Computed values

Formula & Symmetry & System & Method & Seebeck coefficient at 600 K (doping 1e+18 per cm³) [μV/K] & Seebeck coefficient at 600 K (doping 1e+19 per cm³) [μV/K] & Seebeck coefficient at 600 K (doping 1e+20 per cm³) [μV/K] & Seebeck coefficient at 600 K (doping 1e+21 per cm³) [μV/K] \\
\hline
HfZr2N4 & Cmcm & electrons & HSE06+SOC & -539 & -348 & -164 & -43 \\